compound & space group & system & method & result \\
\hline
Ca$_3$RuIn$_3$Sn$_2$ & P$\bar{6}$2m & 119Sn nuclear gamma resonance (NGR) spectrum & r²SCAN & isomer shift (IS) at the Sn site relative to CaSnO$_3$ or SnO$_2$ 2.04 mm/s; Sn Mössbauer ΔE$_Q$ 0.82 mm/s; principal component of the electric field gradient at the tin site -9.85 ×10²¹ V/m²; EFG asymmetry parameter η at the Sn site 0.01 \\
Li2MnSn3O8 & R-3m & 119Sn Mössbauer spectrum & r²SCAN & isomer shift (IS) at the Sn site relative to CaSnO$_3$ or SnO$_2$ 0.28 mm/s; Sn Mössbauer ΔE$_Q$ -0.89 mm/s; principal component of the electric field gradient at the tin site 10.5 ×10²¹ V/m²; EFG asymmetry parameter η at the Sn site 0.34 \\
Ti$_9$SnO$_{20}$ & C2/m & 119Sn nuclear gamma resonance (NGR) spectrum & r²SCAN & isomer shift (IS) at the Sn site relative to CaSnO$_3$ or SnO$_2$ 0.04 mm/s; Sn Mössbauer ΔE$_Q$ 0.35 mm/s; principal component of the electric field gradient at the tin site -3.99 ×10²¹ V/m²; EFG asymmetry parameter η at the Sn site 0.53 \\
BaSnP$_2$Se$_8$ & P$\bar{3}$ & 119Sn nuclear gamma resonance (NGR) spectrum & r2SCAN+rVV10 & isomer shift (IS) at the Sn site relative to CaSnO$_3$ or SnO$_2$ 1.75 mm/s; Sn Mössbauer ΔE$_Q$ 0.04 mm/s; principal component of the electric field gradient at the tin site -0.52 ×10²¹ V/m²; EFG asymmetry parameter η at the Sn site 0.00 \\
TlMn2SnO6 & P1 & 119Sn Mössbauer spectrum & r²SCAN & isomer shift (IS) at the Sn site relative to CaSnO$_3$ or SnO$_2$ 0.30 mm/s; Sn Mössbauer ΔE$_Q$ -0.53 mm/s; principal component of the electric field gradient at the tin site 6.27 ×10²¹ V/m²; EFG asymmetry parameter η at the Sn site 0.30 \\
Y$_3$SnC & Pm$\bar{3}$m & 119Sn nuclear gamma resonance (NGR) spectrum & r²SCAN & isomer shift (IS) at the Sn site relative to CaSnO$_3$ or SnO$_2$ 1.63 mm/s; Sn Mössbauer ΔE$_Q$ 0.00 mm/s \\
half-Heusler TaCoSn & - & 119Sn nuclear gamma resonance (NGR) spectrum & r²SCAN & isomer shift (IS) at the Sn site relative to CaSnO$_3$ or SnO$_2$ 1.37 mm/s; Sn Mössbauer ΔE$_Q$ 0.00 mm/s \\
FrSnBr$_3$ & Pm$\bar{3}$m & 119Sn nuclear gamma resonance (NGR) spectrum & r2SCAN+rVV10 & isomer shift (IS) at the Sn site relative to CaSnO$_3$ or SnO$_2$ 4.00 mm/s; Sn Mössbauer ΔE$_Q$ 0.00 mm/s \\